Computed values

Ag3NbTe4 [P-43m] by r2SCAN+rVV10 → net spin moment 0.0 μB/atom
Ba2CuMgMn2F14 [P-1] by HSE06 → computed electronic band gap 3.7 eV
Ag(100) [Fm-3m] on an Y2O3(110) [Ia-3] substrate by r2SCAN+rVV10 with HSE06 band edges (remark: this method failed a lab check: a barrier's change between two metals on one substrate) → φBn 2.42 eV, φBp 3.26 eV
NaLaCd2Te2S2 [R-3m] by r2SCAN+rVV10 → bulk elastic modulus 40 GPa
VMn3Pd12 [P4/mmm] by r2SCAN → mean V Bader volume 10.0 Å3, mean Mn Bader volume 10.9 Å3, mean Pd Bader volume 16.1 Å3
Ti4InSnN2 [P-6m2] by r2SCAN → elastic tensor component C11 245 GPa, elastic tensor component C12 76.9 GPa, elastic tensor component C13 115 GPa, elastic tensor component C33 266 GPa, elastic tensor component C44 98.9 GPa
IrPTe [P21/c] by r2SCAN → elastic tensor component C11 277 GPa, elastic tensor component C12 76.2 GPa, elastic tensor component C13 72.7 GPa, elastic tensor component C22 354 GPa, elastic tensor component C23 74.0 GPa, elastic tensor component C33 315 GPa
pyrite-type nickel diselenide by r2SCAN → Ni-projected mean phonon frequency 159 cm^-1, Se-projected mean phonon frequency 163 cm^-1
Ti2AlRuN4 [P-6m2] by PET-OMat-S (machine-learned potential) → wavenumber of the lowest-lying optical phonon at the Brillouin zone centre (negative if imaginary) -153.6 cm^-1
AuScS2 [R-3m], start: r²SCAN by GW (G₀W₀@r2SCAN) → computed electronic band gap 2.5 eV
Na4LiBiO5 [C2/m] by HSE06 → computed minimum direct energy gap 2.61 eV, computed SOC-corrected band gap 2.50 eV, computed smallest same-k valence-to-conduction gap with SOC 2.64 eV
AgNb2Se4S2 [C2/m] by r2SCAN+rVV10 → elastic tensor component C11 39.1 GPa, elastic tensor component C12 11.1 GPa, elastic tensor component C13 20.7 GPa, elastic tensor component C22 166 GPa, elastic tensor component C23 26.3 GPa, elastic tensor component C33 111 GPa